First-principles data

r2SCAN+rVV10 run on CuBaTe2Se4 (space group I-42m, #121) finished: 5p-projected electron count per Ba site in the occupied bands = 6.0, mean energy of the filled barium 5p states measured from the Fermi level = -13.16 eV, 3d-projected electron count per Cu site in the occupied bands = 9.7, mean energy of the filled copper 3d states measured from the Fermi level = -2.09 eV, 5s-projected electron count per Te site in the occupied bands = 1.9, mean energy of the filled tellurium 5s states measured from the Fermi level = -11.32 eV
r²SCAN run on MnNiZn (space group Imm2) finished: 3d-projected electron count per Mn site in the occupied bands = 5.7, mean energy of the filled manganese 3d states measured from the Fermi level = -2.98 eV, 3d-projected electron count per Ni site in the occupied bands = 8.9, mean energy of the filled nickel 3d states measured from the Fermi level = -2.15 eV, 3d-projected electron count per Zn site in the occupied bands = 10, mean energy of the filled zinc 3d states measured from the Fermi level = -7.63 eV
r²SCAN run on Pt4La2AsP3 (space group P-4m2, #115) finished: 4s-projected electron count per As site in the occupied bands = 1.6, mean energy of the filled arsenic 4s states measured from the Fermi level = -11.76 eV, 4p-projected electron count per As site in the occupied bands = 3.4, mean energy of the filled arsenic 4p states measured from the Fermi level = -4.72 eV, 3p-projected electron count per P site in the occupied bands = 3.5, mean energy of the filled phosphorus 3p states measured from the Fermi level = -4.73 eV
r²SCAN run on Sn2Y5Ge2 (space group Cmce, #64) finished: 4d-projected electron count per Y site in the occupied bands = 2.0, mean energy of the filled yttrium 4d states measured from the Fermi level = -1.86 eV, 5s-projected electron count per Sn site in the occupied bands = 1.4, mean energy of the filled tin 5s states measured from the Fermi level = -7.08 eV, 5p-projected electron count per Sn site in the occupied bands = 3.2, mean energy of the filled tin 5p states measured from the Fermi level = -1.62 eV
r2SCAN+rVV10 run on Ca(SCN)2·2H2O (space group Pnma, #62) finished: 1s-projected electron count per H site in the occupied bands = 0.4, occupied H 1s band center relative to the valence band maximum = -8.24 eV, 3p-projected electron count per S site in the occupied bands = 4.4, occupied S 3p band center relative to the valence band maximum = -2.19 eV
r²SCAN run on Ba2Hg(BO3)2 (space group C2/m) finished: 2p-projected electron count per O site in the occupied bands = 5.1, occupied O 2p band center relative to the valence band maximum = -2.88 eV
r2SCAN+rVV10 run on InZrCl5 (space group C2/c) finished: 5s-projected electron count per In site in the occupied bands = 2.0, occupied In 5s band center relative to the valence band maximum = -1.63 eV, 5p-projected electron count per In site in the occupied bands = 0.7, 4d-projected electron count per Zr site in the occupied bands = 2.4, 3p-projected electron count per Cl site in the occupied bands = 5.4, occupied Cl 3p band center relative to the valence band maximum = -2.56 eV
r2SCAN+rVV10 run on C12H8CuN8NiO4 (space group C2/c, #15) finished: 3d-projected electron count per Cu site in the occupied bands = 9.3, occupied Cu 3d band center relative to the valence band maximum = -2.27 eV, 3d-projected electron count per Ni site in the occupied bands = 8.3, occupied Ni 3d band center relative to the valence band maximum = -1.70 eV, 2p-projected electron count per C site in the occupied bands = 2.5, occupied C 2p band center relative to the valence band maximum = -5.61 eV
r2SCAN+rVV10 run on La6GeSb2Se3 (space group C2/m, #12) finished: 5d-projected electron count per La site in the occupied bands = 2.0, 4f-projected electron count per La site in the occupied bands = 0.2, mean energy of the filled lanthanum 4f states measured from the Fermi level = -2.04 eV, 4s-projected electron count per Ge site in the occupied bands = 1.4, mean energy of the filled germanium 4s states measured from the Fermi level = -7.60 eV, 4p-projected electron count per Ge site in the occupied bands = 3.0
r²SCAN run on AgSc2Y (space group Pnma, #62) finished: 4d-projected electron count per Y site in the occupied bands = 2.3, mean energy of the filled yttrium 4d states measured from the Fermi level = -1.23 eV, 3d-projected electron count per Sc site in the occupied bands = 1.8, mean energy of the filled scandium 3d states measured from the Fermi level = -0.94 eV, 4d-projected electron count per Ag site in the occupied bands = 9.7, mean energy of the filled silver 4d states measured from the Fermi level = -5.50 eV
r²SCAN run on GaAl(PO4)2 (space group C2) finished: 4s-projected electron count per Ga site in the occupied bands = 0.5, occupied Ga 4s band center relative to the valence band maximum = -7.17 eV, 4p-projected electron count per Ga site in the occupied bands = 0.8, occupied Ga 4p band center relative to the valence band maximum = -4.37 eV, 3p-projected electron count per Al site in the occupied bands = 0.7, occupied Al 3p band center relative to the valence band maximum = -4.35 eV
r²SCAN run on CuPtRhSc (space group Pmmm, #47) finished: 3d-projected electron count per Cu site in the occupied bands = 9.7, mean energy of the filled copper 3d states measured from the Fermi level = -2.53 eV
r²SCAN run on SnScCa (space group P4/nmm, #129) finished: 3d-projected electron count per Sc site in the occupied bands = 1.8, mean energy of the filled scandium 3d states measured from the Fermi level = -1.33 eV, 5s-projected electron count per Sn site in the occupied bands = 1.6, mean energy of the filled tin 5s states measured from the Fermi level = -7.32 eV, 5p-projected electron count per Sn site in the occupied bands = 4.0, mean energy of the filled tin 5p states measured from the Fermi level = -1.84 eV
r²SCAN run on IrSc3O (space group Pm-3m, #221) finished: 3d-projected electron count per Sc site in the occupied bands = 1.8, mean energy of the filled scandium 3d states measured from the Fermi level = -2.22 eV, 5d-projected electron count per Ir site in the occupied bands = 8.1, mean energy of the filled iridium 5d states measured from the Fermi level = -2.38 eV, 2p-projected electron count per O site in the occupied bands = 4.9, mean energy of the filled oxygen 2p states measured from the Fermi level = -7.13 eV
r²SCAN run on AlPd8Sb2 (space group C2/m, #12) finished: 4d-projected electron count per Pd site in the occupied bands = 9.4, mean energy of the filled palladium 4d states measured from the Fermi level = -2.94 eV, 3p-projected electron count per Al site in the occupied bands = 2.1, mean energy of the filled aluminum 3p states measured from the Fermi level = -3.56 eV, 5s-projected electron count per Sb site in the occupied bands = 1.5, mean energy of the filled antimony 5s states measured from the Fermi level = -10.25 eV
r²SCAN run on Sc2Mo3O12 (space group Pbcn) finished: 3d-projected electron count per Sc site in the occupied bands = 1.1, occupied Sc 3d band center relative to the valence band maximum = -2.51 eV, 4d-projected electron count per Mo site in the occupied bands = 3.4, occupied Mo 4d band center relative to the valence band maximum = -3.49 eV, 2p-projected electron count per O site in the occupied bands = 4.8, occupied O 2p band center relative to the valence band maximum = -1.78 eV
r²SCAN run on RuMgGe (space group I4mm, #107) finished: 4d-projected electron count per Ru site in the occupied bands = 7.7, mean energy of the filled ruthenium 4d states measured from the Fermi level = -2.65 eV, 4s-projected electron count per Ge site in the occupied bands = 1.5, mean energy of the filled germanium 4s states measured from the Fermi level = -9.31 eV, 4p-projected electron count per Ge site in the occupied bands = 3.1, mean energy of the filled germanium 4p states measured from the Fermi level = -4.01 eV
r²SCAN run on VRh5Ga4 (space group Cmmm) finished: 3d-projected electron count per V site in the occupied bands = 3.7, mean energy of the filled vanadium 3d states measured from the Fermi level = -2.16 eV, 4d-projected electron count per Rh site in the occupied bands = 8.4, mean energy of the filled rhodium 4d states measured from the Fermi level = -3.15 eV, 4s-projected electron count per Ga site in the occupied bands = 1.0, mean energy of the filled gallium 4s states measured from the Fermi level = -8.20 eV
r2SCAN+U run on IrZn2CuO6 (space group P21/c, #14) finished: 2p-projected electron count per O site in the occupied bands = 5.0, mean energy of the filled oxygen 2p states measured from the Fermi level = -3.70 eV
r²SCAN run on Ti4NiSb2 (space group I4/mcm) finished: 5p-projected electron count per Sb site in the occupied bands = 3.8, mean energy of the filled antimony 5p states measured from the Fermi level = -3.32 eV
r2SCAN+rVV10 run on Ba10N5IBr4 (space group R-3m, #166) finished: 4p-projected electron count per Br site in the occupied bands = 5.7, occupied Br 4p band center relative to the valence band maximum = -4.19 eV
r2SCAN+rVV10 run on BaPd2InSb (space group P4/nmm) finished: 5p-projected electron count per In site in the occupied bands = 2.2, mean energy of the filled indium 5p states measured from the Fermi level = -2.22 eV, 5s-projected electron count per Sb site in the occupied bands = 1.7, mean energy of the filled antimony 5s states measured from the Fermi level = -9.41 eV, 5p-projected electron count per Sb site in the occupied bands = 3.6, mean energy of the filled antimony 5p states measured from the Fermi level = -3.16 eV
r²SCAN run on Cu3Pt4Sb (space group I4/mmm, #139) finished: 5p-projected electron count per Sb site in the occupied bands = 3.3, mean energy of the filled antimony 5p states measured from the Fermi level = -5.77 eV
r2SCAN+rVV10 run on C6H16N2O6P2Pb (space group C2/c, #15) finished: 2p-projected electron count per N site in the occupied bands = 3.2, occupied N 2p band center relative to the valence band maximum = -4.35 eV, 1s-projected electron count per H site in the occupied bands = 0.6, occupied H 1s band center relative to the valence band maximum = -5.47 eV, 6s-projected electron count per Pb site in the occupied bands = 1.9, occupied Pb 6s band center relative to the valence band maximum = -5.48 eV